First-principles data

Within PBE+U, monoclinic Bi6Gd5In2 (space group P2/m) (remark: another spin order may be lower) is found to have a net magnetic moment of 29.30 μB/formula unit.
cubic titanium(II) hydride was studied in DFT-PBE, where its net magnetic moment equals 0.00 μB/formula unit.
Within r2SCAN+rVV10, trigonal NiS4Ta2 (space group P-3m1) is found to have a net magnetic moment of 0.00 μB/formula unit.
Within DFT (r2SCAN), rhombohedral Ca2Se3TeY2 (space group R-3m) is found to have a net magnetic moment of 0.00 μB/formula unit.
Within DFT-PBE, tetragonal CsKS4V2 (space group I-4) is found to have a net magnetic moment of 4.0 μB/formula unit.
epsilon-AuSn2 was studied in r2SCAN+rVV10, where its net magnetic moment equals 0.00 μB/formula unit.
Within rev-vdW-DF2, rhombohedral BrMnPZn (space group R3m) (remark: another spin order may be lower) is found to have a net magnetic moment of 4.91 μB/formula unit.
Within DFT (LDA), monoclinic CdMnTe2 (space group Cm) is found to have a net magnetic moment of 0.00 μB/formula unit.
monoclinic KSe2Tl3 (space group C2/m) was studied in r2SCANh, where its net magnetic moment equals 0.00 μB/formula unit.
Within r2SCAN+rVV10, monoclinic Na5O5Ta (space group C2/c) is found to have a net magnetic moment of 0.00 μB/formula unit.
orthorhombic C3Ir3La2Th (space group Pmmm) was studied in DFT (r2SCAN), where its net magnetic moment equals 0.00 μB/formula unit.
Within DFT-PBEsol, cubic Cr4GaSe8 (space group F-43m) is found to have a net magnetic moment of 1.00 μB/formula unit.